Calculated properties

YCo₂Si₂ [I4/mmm] / r2SCAN / electric field gradient Vzz at Y -2.30 ×10²¹ V/m² / η of the EFG at Y 0.00 / electric field gradient Vzz at Co -3.83 ×10²¹ V/m² / η of the EFG at Co 0.00 / magnitude of the Co quadrupole coupling constant 38.9 MHz / highest NQR transition frequency for Co 8.34 MHz
RhPdPtSb [P4/nmm] / r2SCAN / electric field gradient Vzz at Rh 2.68 ×10²¹ V/m² / η of the EFG at Rh 0.00 / electric field gradient Vzz at Pd -5.06 ×10²¹ V/m² / η of the EFG at Pd 0.00 / magnitude of the Pd quadrupole coupling constant 80.8 MHz / highest NQR transition frequency for Pd 24.2 MHz
Mg₃Co₄Si₄ [I4̄3m] / r2SCAN / electric field gradient Vzz at Mg -3.00 ×10²¹ V/m² / η of the EFG at Mg 0.00 / magnitude of the Mg quadrupole coupling constant 14.4 MHz / highest NQR transition frequency for Mg 4.32 MHz / electric field gradient Vzz at Co -4.04 ×10²¹ V/m² / η of the EFG at Co 0.00
C₂₈H₂₂N₂Nd₂O₁₈ [P1̄] / r2SCAN+rVV10 / electric field gradient Vzz at N -4.93 ×10²¹ V/m² / η of the EFG at N 0.21 / magnitude of the N quadrupole coupling constant 2.44 MHz / highest NQR transition frequency for N 1.96 MHz
Bi₂GaAlO₆ [P2₁/c] / r2SCAN / electric field gradient Vzz at Bi -13.4 ×10²¹ V/m² / η of the EFG at Bi 0.16 / magnitude of the Bi quadrupole coupling constant 137 MHz / highest NQR transition frequency for Bi 22.7 MHz / electric field gradient Vzz at Ga -0.20 ×10²¹ V/m² / η of the EFG at Ga 0.85
Sr2NiV11O22 [Pm] / r2SCAN+U / electric field gradient Vzz at Ni 3.81 ×10²¹ V/m² / η of the EFG at Ni 0.62 / magnitude of the Ni quadrupole coupling constant 14.9 MHz / highest NQR transition frequency for Ni 7.93 MHz
AuTeBr₈ [P1̄] / r2SCAN+rVV10 / electric field gradient Vzz at Te -16.0 ×10²¹ V/m² / η of the EFG at Te 0.14
K2PtTeSe [Imm2] / r2SCAN+rVV10 / electric field gradient Vzz at Se -21.3 ×10²¹ V/m² / η of the EFG at Se 0.38
Ta₂Cr₄Si₅ [Ibam] / r2SCAN / electric field gradient Vzz at Ta -7.96 ×10²¹ V/m² / η of the EFG at Ta 0.44 / magnitude of the Ta quadrupole coupling constant 610 MHz / highest NQR transition frequency for Ta 128 MHz
Ho₃Rh₉Sn₃Si₂ [P6̄2m] / r2SCAN / electric field gradient Vzz at Sn 4.04 ×10²¹ V/m² / η of the EFG at Sn 0.54 / electric field gradient Vzz at Si -2.09 ×10²¹ V/m² / η of the EFG at Si 0.00
Li₂Mn(AsO₄)(CO₃) [P2₁/m] / r2SCAN+U / electric field gradient Vzz at Li -0.134 ×10²¹ V/m² / η of the EFG at Li 0.81 / magnitude of the Li quadrupole coupling constant 0.130 MHz / highest NQR transition frequency for Li 0.072 MHz / electric field gradient Vzz at Mn 2.46 ×10²¹ V/m² / η of the EFG at Mn 0.17
Ag₂RuF₆ [P4₂/mnm] / r2SCAN / electric field gradient Vzz at Ag 3.68 ×10²¹ V/m² / η of the EFG at Ag 0.73 / electric field gradient Vzz at Ru 20.7 ×10²¹ V/m² / η of the EFG at Ru 0.08 / magnitude of the Ru quadrupole coupling constant 230 MHz / highest NQR transition frequency for Ru 69.0 MHz
Li₄AsF [Cmc2₁] / r2SCAN / electric field gradient Vzz at As 4.08 ×10²¹ V/m² / η of the EFG at As 0.36 / magnitude of the As quadrupole coupling constant 30.7 MHz / highest NQR transition frequency for As 15.7 MHz / electric field gradient Vzz at F 0.56 ×10²¹ V/m² / η of the EFG at F 0.62
Cs₂TiBr₄Cl₂ [C2/m] / r2SCAN+rVV10 / electric field gradient Vzz at Cl 8.27 ×10²¹ V/m² / η of the EFG at Cl 0.14 / magnitude of the Cl quadrupole coupling constant 16.3 MHz / highest NQR transition frequency for Cl 8.19 MHz
YPd2Ga [Pnma] / r2SCAN / electric field gradient Vzz at Ga 4.48 ×10²¹ V/m² / η of the EFG at Ga 0.15 / magnitude of the Ga quadrupole coupling constant 18.5 MHz / highest NQR transition frequency for Ga 9.30 MHz
MnPS3 [C2/m] / r2SCAN+rVV10 / electric field gradient Vzz at Mn -1.25 ×10²¹ V/m² / η of the EFG at Mn 0.08 / magnitude of the Mn quadrupole coupling constant 9.98 MHz / highest NQR transition frequency for Mn 2.99 MHz / electric field gradient Vzz at P -1.00 ×10²¹ V/m² / η of the EFG at P 0.10
RbLiCaBr₄ [P2₁/m] / r2SCAN+rVV10 / electric field gradient Vzz at Rb -3.22 ×10²¹ V/m² / η of the EFG at Rb 0.06 / magnitude of the Rb quadrupole coupling constant 10.4 MHz / highest NQR transition frequency for Rb 5.20 MHz / electric field gradient Vzz at Li -0.029 ×10²¹ V/m² / η of the EFG at Li 0.71
LaMg₈Pd₄ [I4/mmm] / r2SCAN / electric field gradient Vzz at La 5.92 ×10²¹ V/m² / η of the EFG at La 0.00 / magnitude of the La quadrupole coupling constant 29.5 MHz / highest NQR transition frequency for La 6.32 MHz / electric field gradient Vzz at Pd -8.82 ×10²¹ V/m² / η of the EFG at Pd 0.38
Ca₂RhGa₃ [R3̄m] / r2SCAN / electric field gradient Vzz at Ga -6.75 ×10²¹ V/m² / η of the EFG at Ga 0.38 / magnitude of the Ga quadrupole coupling constant 27.9 MHz / highest NQR transition frequency for Ga 14.3 MHz
Cu₃InS₄ [Pmn2₁] / r2SCAN / electric field gradient Vzz at In -1.17 ×10²¹ V/m² / η of the EFG at In 0.01 / magnitude of the In quadrupole coupling constant 21.9 MHz / highest NQR transition frequency for In 3.65 MHz
Ti₄Co₅Al [P4/mmm] / r2SCAN / electric field gradient Vzz at Al -1.26 ×10²¹ V/m² / η of the EFG at Al 0.00 / magnitude of the Al quadrupole coupling constant 4.46 MHz / highest NQR transition frequency for Al 1.34 MHz
MgSnTeO₆ [P3̄1c] / r2SCAN / electric field gradient Vzz at Te 3.91 ×10²¹ V/m² / η of the EFG at Te 0.00 / electric field gradient Vzz at O -11.1 ×10²¹ V/m² / η of the EFG at O 0.82 / magnitude of the O quadrupole coupling constant 6.87 MHz / highest NQR transition frequency for O 1.87 MHz
C₁₀H₁₀Cl₂N₂O [P1̄] / r2SCAN+rVV10 / electric field gradient Vzz at O -13.9 ×10²¹ V/m² / η of the EFG at O 0.37 / magnitude of the O quadrupole coupling constant 8.62 MHz / highest NQR transition frequency for O 2.52 MHz
Cr(SeO₃)F [P1̄] / r2SCAN+U / electric field gradient Vzz at Cr 3.64 ×10²¹ V/m² / η of the EFG at Cr 0.33 / magnitude of the Cr quadrupole coupling constant 13.2 MHz / highest NQR transition frequency for Cr 6.71 MHz / electric field gradient Vzz at Se -36.1 ×10²¹ V/m² / η of the EFG at Se 0.17